Computed values

Formula; Space group; Functional; Result
larnite (dicalcium silicate); -; r²SCAN; conventional cell volume (28 atoms) 343.3 Å³
AlSnSeS; Ima2; TM; "conventional cell volume (16 atoms) 385.2 Å³; volume per atom 24.07 Å³"
In2PTe; #164; r2SCAN+rVV10; "conventional cell volume (Z = 2) 245.3 Å³; volume per atom 30.66 Å³"
LiPrGe; #129; r²SCAN; "conventional cell volume (Z = 2) 133.9 Å³; volume per atom 22.31 Å³"
CmBO3; #36; r²SCAN; conventional cell volume (20 atoms) 217.6 Å³
ReSi7; #215; r²SCAN; "conventional cell volume 163.4 Å³; number of formula units Z 1; volume per atom 20.43 Å³"
MgLa2TlN; #123; optPBE-vdW; conventional cell volume (5 atoms) 121.3 Å³
MgGeO3; R3c; r2SCAN+rVV10; "conventional cell volume (hexagonal axes) 281.7 Å³; number of formula units Z 6; volume per atom 9.390 Å³"
Mg4HfN4; #215; r2SCAN+rVV10; "conventional cell volume (Z = 1) 115.7 Å³; volume per atom 12.86 Å³"
Sn5C3; #8; optB88-vdW; "conventional cell volume (Z = 2) 346.3 Å³; volume per atom 21.65 Å³"
Zr8SiC3; #166; r²SCAN; "conventional cell volume (hexagonal axes) 683.0 Å³; number of atoms in the cell 36"
NaBa3SbO6; #167; r²SCAN; "conventional cell volume (hexagonal axes, Z = 6) 1095 Å³; volume per atom 16.59 Å³"
Cs3FeO4; #139; HSE03; conventional cell volume (Z = 2) 374.3 Å³
Fe6O7F; #8; r2SCAN+U; conventional cell volume (28 atoms) 309.7 Å³
Mg2ZnTe3; #71; SevenNet-0 (machine-learned potential); "conventional cell volume 310.4 Å³; number of formula units Z 2; volume per atom 25.87 Å³"
Ga2B4As3Sb3; #156; r²SCAN; "conventional cell volume 226.4 Å³; number of formula units Z 1; volume per atom 18.87 Å³"
GePoO4; #88; r²SCAN; "conventional cell volume 283.4 Å³; number of formula units Z 4"
LuTiN2; #166; r2SCAN+SOC; conventional cell volume (hexagonal axes, Z = 3) 133.7 Å³
NdRu2Rh2B4; #81; PBEsol; "conventional cell volume (Z = 2) 221.9 Å³; volume per atom 12.33 Å³"
Hf2NbTe2; #139; LDA; "conventional cell volume 226.2 Å³; number of atoms in the cell 10"
Lu2NiO4; #69; HISS; "conventional cell volume 321.1 Å³; number of atoms in the cell 28; volume per atom 11.47 Å³"
BaCuMnSe3; Cmcm; PBEsol; "conventional cell volume 527.0 Å³; number of atoms in the cell 24; volume per atom 21.96 Å³"
ZnIn2GeN4; Pm; PBEsol; "conventional cell volume 107.9 Å³; number of formula units Z 1"
In3As2P; Cmc21; GFN1-xTB (tight binding); conventional cell volume (Z = 4) 660.5 Å³